Calculated properties

| Formula | Method | High-frequency dielectric constant with the band gap corrected to the HSE06 value | Static relative permittivity ε_r with the bandgap opened to match HSE06 |
|---|---|---|---|
| CdI2-type Se2Sn | PBEsol, with the gap widened to HSE06's | 9.7 | 17.7 |